Na4CuCl5 in C2/m by r2SCANh => unit-cell volume (Z = 2) 450.0 Å³
Sc6MgAl5 in Cmmm by r2SCAN meta-GGA => volume of the conventional unit cell (Z = 2) 472.6 Å³
Nb2WSi3Ge3 in C2 by PET-OMAD-S (machine-learned potential) => cell volume (18 atoms) 265.6 Å³, volume per atom 14.76 Å³
ordered ZnS0.5Se0.5 in I212121 by MACE-MPA-0+D3(BJ) (machine-learned potential) => volume of the unit cell (32 atoms) 675.1 Å³, volume per atom 21.10 Å³
CuZrP2 in P4/nmm by PET-OMAD-S (machine-learned potential) => cell volume V 116.6 Å³, number of formula units Z 2, volume per atom 14.57 Å³
Cu2CoSnSe4 in Fmm2 by MACE-MPA-0 (machine-learned potential) => conventional cell volume (32 atoms) 735.0 Å³
Ti8Pd in I4/mmm by PET-MAD-S 1.6 (machine-learned potential) => volume of the unit cell 302.1 Å³, number of formula units Z 2, volume per atom 16.78 Å³
Sr2PtAuAl12 in I4/mmm by DFT-LDA => unit cell volume (32 atoms) 623.2 Å³, volume per atom 19.48 Å³
ZrMoN in P4/nmm by r2SCAN+rVV10 => cell volume 80.22 Å³, number of formula units Z 2
ZrS2 in P-3m1 by PBE+D3(BJ) (remark: doubtful) => unit cell volume (Z = 1) 65.34 Å³
ZrTe in I41md by r2SCAN meta-GGA => unit cell volume 194.6 Å³, number of formula units Z 4
InCrBr2Cl in P4/mmm by r2SCAN+U+rVV10 => volume of the conventional unit cell (Z = 1) 133.2 Å³, volume per atom 26.65 Å³
LiBr in Pm-3m by DFT-LDA => cell volume V (2 atoms) 39.70 Å³
Sr2Zn3Al in P-6m2 by HSE06 hybrid DFT => conventional cell volume 159.6 Å³, number of formula units Z 1
celestite (SrSO4) by vdW-DF3-opt2 => volume of the conventional unit cell (Z = 4) 306.0 Å³, volume per atom 12.75 Å³
Cu2ZnSiTeSe3 in P1 by r2SCAN+rVV10 => unit cell volume (8 atoms) 177.0 Å³
RbCaVCl6 in P312 by DFT (PBEsol) => volume of the conventional unit cell (Z = 1) 272.1 Å³
Sc2Pt3Pd3 in Pmmm by SevenNet-l3i5 (machine-learned potential) => unit-cell volume (Z = 1) 129.0 Å³
Ni5B2 in C2/c by r2SCAN meta-GGA => unit-cell volume 253.4 Å³, number of atoms in the cell 28
Tl2SbBi in P4/mmm by DFT (PBEsol) => cell volume (Z = 1) 116.2 Å³, volume per atom 29.04 Å³
Sr3Ag4Sn4 in Immm by r2SCAN meta-GGA => volume of the conventional unit cell (Z = 2) 610.5 Å³, volume per atom 27.75 Å³
CdSnO2 in P4mm by DFT-LDA => conventional cell volume (Z = 1) 64.16 Å³
Ca2ScSbN4 in P2/c by r2SCAN+rVV10 => unit cell volume (16 atoms) 204.2 Å³
MnAlSi in I4mm by r2SCAN meta-GGA => cell volume 71.25 Å³, number of atoms in the cell 6